compound & space group & system & functional & result \\
\hline
Tl4CdZn5Te8 & C2 & temperature: 300 & DFT (r2SCAN) & maximum directional lattice thermal conductivity at 300 K from the Boltzmann transport equation with r2SCAN 0.51 W/(m K); Tr(κ$_{L}$)/3 of the isotopically pure material at 300 K (BTE, r2SCAN functional) 0.44 W/(m K); four-phonon scattering rate of heat-carrying phonons normalized to their total rate at 300 K (Boltzmann equation, r2SCAN functional) 20.2 %; phonon mean free path at 50% cumulative lattice thermal conductivity at 300 K (BTE, r2SCAN) 27.4 nm; a-axis lattice thermal conductivity at 300 K (r2SCAN, phonon BTE) 0.41 W/(m K); lattice contribution to the thermal conductivity along b at 300 K (Boltzmann transport, r2SCAN meta-GGA) 0.41 W/(m K) \\
La3GaO6 & Cmc21 & - & DFT (r2SCAN) & maximum directional lattice thermal conductivity at 300 K from the Boltzmann transport equation with r2SCAN 3.94 W/(m K) \\
Sc$_{6}$WO$_{12}$ & R-3 & - & DFT (r2SCAN) & maximum directional lattice thermal conductivity at 300 K from the Boltzmann transport equation with r2SCAN 7.08 W/(m K) \\
ordered Mg$_{0.2}$Zn$_{0.8}$Te & I-4 & temperature: 300 & DFT (r2SCAN) & maximum directional lattice thermal conductivity at 300 K from the Boltzmann transport equation with r2SCAN 14.02 W/(m K); Tr(κ$_{L}$)/3 of the isotopically pure material at 300 K (BTE, r2SCAN functional) 14.19 W/(m K); four-phonon scattering rate of heat-carrying phonons normalized to their total rate at 300 K (Boltzmann equation, r2SCAN functional) 18.8 %; phonon mean free path at 50% cumulative lattice thermal conductivity at 300 K (BTE, r2SCAN) 499.9 nm; a-axis lattice thermal conductivity at 300 K (r2SCAN, phonon BTE) 14.02 W/(m K); lattice contribution to the thermal conductivity along b at 300 K (Boltzmann transport, r2SCAN meta-GGA) 14.02 W/(m K) \\
GaAl3As4 & P-43m & temperature: 300 & DFT (r2SCAN) & maximum directional lattice thermal conductivity at 300 K from the Boltzmann transport equation with r2SCAN 48.58 W/(m K); Tr(κ$_{L}$)/3 of the isotopically pure material at 300 K (BTE, r2SCAN functional) 49.38 W/(m K); four-phonon scattering rate of heat-carrying phonons normalized to their total rate at 300 K (Boltzmann equation, r2SCAN functional) 11.0 %; phonon mean free path at 50% cumulative lattice thermal conductivity at 300 K (BTE, r2SCAN) 299.5 nm; a-axis lattice thermal conductivity at 300 K (r2SCAN, phonon BTE) 48.58 W/(m K); lattice contribution to the thermal conductivity along b at 300 K (Boltzmann transport, r2SCAN meta-GGA) 48.58 W/(m K) \\
PoSe$_{2}$ & P-3m1 & temperature: 300 & r2SCAN+rVV10 & maximum directional lattice thermal conductivity at 300 K from the Boltzmann transport equation with r2SCAN 6.30 W/(m K); Tr(κ$_{L}$)/3 of the isotopically pure material at 300 K (BTE, r2SCAN functional) 4.75 W/(m K); four-phonon scattering rate of heat-carrying phonons normalized to their total rate at 300 K (Boltzmann equation, r2SCAN functional) 8.7 %; phonon mean free path at 50% cumulative lattice thermal conductivity at 300 K (BTE, r2SCAN) 36.7 nm; a-axis lattice thermal conductivity at 300 K (r2SCAN, phonon BTE) 6.30 W/(m K); lattice contribution to the thermal conductivity along b at 300 K (Boltzmann transport, r2SCAN meta-GGA) 6.30 W/(m K) \\
BaGa$_{2}$GeS$_{6}$ & P1 & - & DFT (r2SCAN) & maximum directional lattice thermal conductivity at 300 K from the Boltzmann transport equation with r2SCAN 1.04 W/(m K) \\
Al$_{2}$CS & R-3m & temperature: 300 & r2SCAN+rVV10 & maximum directional lattice thermal conductivity at 300 K from the Boltzmann transport equation with r2SCAN 100.28 W/(m K); Tr(κ$_{L}$)/3 of the isotopically pure material at 300 K (BTE, r2SCAN functional) 69.11 W/(m K); four-phonon scattering rate of heat-carrying phonons normalized to their total rate at 300 K (Boltzmann equation, r2SCAN functional) 3.5 %; phonon mean free path at 50% cumulative lattice thermal conductivity at 300 K (BTE, r2SCAN) 267.2 nm; a-axis lattice thermal conductivity at 300 K (r2SCAN, phonon BTE) 100.28 W/(m K); lattice contribution to the thermal conductivity along b at 300 K (Boltzmann transport, r2SCAN meta-GGA) 100.28 W/(m K) \\
Zn$_{3}$Te$_{2}$Se & Imm2 & temperature: 300 & r2SCAN+rVV10 & maximum directional lattice thermal conductivity at 300 K from the Boltzmann transport equation with r2SCAN 12.20 W/(m K); Tr(κ$_{L}$)/3 of the isotopically pure material at 300 K (BTE, r2SCAN functional) 12.30 W/(m K); four-phonon scattering rate of heat-carrying phonons normalized to their total rate at 300 K (Boltzmann equation, r2SCAN functional) 15.3 %; phonon mean free path at 50% cumulative lattice thermal conductivity at 300 K (BTE, r2SCAN) 149.9 nm; a-axis lattice thermal conductivity at 300 K (r2SCAN, phonon BTE) 12.20 W/(m K); lattice contribution to the thermal conductivity along b at 300 K (Boltzmann transport, r2SCAN meta-GGA) 11.44 W/(m K) \\
ordered Mg$_{0.5}$Zn$_{0.5}$SiP$_{2}$ & I-4 & - & DFT (r2SCAN) & maximum directional lattice thermal conductivity at 300 K from the Boltzmann transport equation with r2SCAN 19.50 W/(m K) \\
Mg2InPN4 & Pmn21 & - & DFT (r2SCAN) & maximum directional lattice thermal conductivity at 300 K from the Boltzmann transport equation with r2SCAN 33.76 W/(m K) \\
weberite-type Y$_{3}$TaO$_{7}$ & C222$_{1}$ & - & DFT (r2SCAN) & maximum directional lattice thermal conductivity at 300 K from the Boltzmann transport equation with r2SCAN 3.16 W/(m K) \\
SrLu2O4 & Cmcm & - & DFT (r2SCAN) & maximum directional lattice thermal conductivity at 300 K from the Boltzmann transport equation with r2SCAN 12.42 W/(m K) \\
chalcopyrite AgGaSe$_{2}$ & - & - & DFT (r2SCAN) & maximum directional lattice thermal conductivity at 300 K from the Boltzmann transport equation with r2SCAN 0.83 W/(m K) \\
CaBi$_{2}$Ta$_{2}$O$_{9}$ & Cmc2$_{1}$ & - & DFT (r2SCAN) & maximum directional lattice thermal conductivity at 300 K from the Boltzmann transport equation with r2SCAN 1.84 W/(m K) \\
SrLa$_{2}$Al$_{2}$O$_{7}$ & I4mm & temperature: 300 & DFT (r2SCAN) & maximum directional lattice thermal conductivity at 300 K from the Boltzmann transport equation with r2SCAN 9.47 W/(m K); Tr(κ$_{L}$)/3 of the isotopically pure material at 300 K (BTE, r2SCAN functional) 8.08 W/(m K); four-phonon scattering rate of heat-carrying phonons normalized to their total rate at 300 K (Boltzmann equation, r2SCAN functional) 7.0 %; phonon mean free path at 50% cumulative lattice thermal conductivity at 300 K (BTE, r2SCAN) 32.5 nm; a-axis lattice thermal conductivity at 300 K (r2SCAN, phonon BTE) 9.47 W/(m K); lattice contribution to the thermal conductivity along b at 300 K (Boltzmann transport, r2SCAN meta-GGA) 9.47 W/(m K) \\